DFT results

At the r2SCAN meta-GGA level, MgMnGe [P-62m] shows a cell volume of 155.4 Å³ and a number of atoms in the cell of 9. According to r2SCAN meta-GGA, CaRuPtSi$_2$ [I-4m2] has a unit cell volume (10 atoms) of 168.5 Å³. According to PET-MAD-S 1.6+D3(BJ) (machine-learned potential), copper monochloride [P4/nmm] has a cell volume of 74.39 Å³ and a number of atoms in the cell of 4. At the EAM (force field) level, CoAl$_3$ [Cmcm] shows a volume of the conventional unit cell of 242.9 Å³, a number of formula units Z of 4 and a volume per atom of 15.18 Å³. According to r2SCAN+rVV10, Rh$_3$AgIn$_4$ [Im-3m] has a volume of the unit cell (16 atoms) of 270.2 Å³. According to Stillinger-Weber (force field), HgZn$_4$SeS$_2$Te$_2$ [R3m] has a unit cell volume (hexagonal axes) of 740.9 Å³ and a number of atoms in the cell of 30. According to r2SCAN meta-GGA, PrRuO$_3$ [Pnma] has a cell volume (20 atoms) of 247.8 Å³ and a volume per atom of 12.39 Å³. According to DFT-LDA, zinc tin trioxide [R3m] has a cell volume V (hexagonal axes) of 169.8 Å³, a number of formula units Z of 3 and a volume per atom of 11.32 Å³.